Computed values

- PbGeO4 (Cmmm): DFT (PBEsol) unit cell volume 140.7 Å³, number of formula units Z 2
- Au2RuSe3 (P1): r2SCAN+rVV10 unit cell volume 1611 Å³, number of formula units Z 13, volume per atom 20.65 Å³
- Li2HfF6 (lithium hexafluorohafnate) (P-31m): rev-vdW-DF2 cell volume V 100.1 Å³, number of atoms in the cell 9
- V2AlC MAX phase (P63/mmc): HSE06 hybrid DFT volume of the conventional unit cell 92.60 Å³, number of atoms in the cell 8
- TaVIr10 (Imm2): r2SCAN meta-GGA volume of the unit cell 346.0 Å³, number of formula units Z 2
- V14SiCH3Se28 (P3): r2SCAN+rVV10 volume of the conventional unit cell 1056 Å³, number of atoms in the cell 47, volume per atom 22.46 Å³
- CuHfTiP3 (Pmm2): DFT-LDA unit cell volume (6 atoms) 88.05 Å³
- L12 TiIr3: mBEEF cell volume V (4 atoms) 55.19 Å³, volume per atom 13.80 Å³
- ZnInAlTe4 (I-4): r2SCAN meta-GGA unit cell volume (Z = 2) 460.4 Å³, volume per atom 32.89 Å³
- TaCuAl (Imma): HISS volume of the unit cell 172.3 Å³, number of formula units Z 4
- Tl2PbInCl5 (C2): optB86b-vdW cell volume 531.2 Å³, number of formula units Z 2, volume per atom 29.51 Å³
- HfPdCuSi2 (I-4m2): HSE12s+SOC cell volume V (Z = 2) 148.3 Å³
- VW3CN3 (P3m1): DFT (PBEsol) conventional cell volume 77.99 Å³, number of atoms in the cell 8
- AsO2 (Im-3m): r2SCAN+D3(BJ) (remark: doubtful) unit cell volume 402.1 Å³, number of formula units Z 12
- K3TaS4 (Pnma): r2SCAN+rVV10 conventional cell volume (Z = 4) 917.1 Å³, volume per atom 28.66 Å³
- BaIn2Ga (Amm2): PET-OMAD-S (machine-learned potential) cell volume 437.6 Å³, number of formula units Z 4
- BaSr4 (R-3m): HSE06 hybrid DFT unit cell volume (hexagonal axes) 880.2 Å³, number of formula units Z 3, volume per atom 58.68 Å³
- LaNi2SbO6 (C2/m): r2SCAN+rVV10 conventional cell volume (20 atoms) 266.2 Å³
- Pd2HfSe2S4 (P-3m1): r2SCAN+rVV10 volume of the conventional unit cell (Z = 1) 192.7 Å³
- ScCo2In (Fm-3m): r2SCAN meta-GGA unit cell volume 246.6 Å³, number of atoms in the cell 16
- CaMg30TiO32 (P4/mmm): r2SCAN+U unit cell volume (64 atoms) 608.6 Å³, volume per atom 9.510 Å³
- Ga2O3 (R3m): DFT (PBEsol) unit cell volume (hexagonal axes) 154.2 Å³, number of atoms in the cell 15, volume per atom 10.28 Å³
- La2TaNbN4O2 (Pm): DFT (PBEsol) unit cell volume 131.2 Å³, number of formula units Z 1, volume per atom 13.12 Å³
- Ca3Cu7MgZn (R3m): HSE06 hybrid DFT unit-cell volume (hexagonal axes, 36 atoms) 640.5 Å³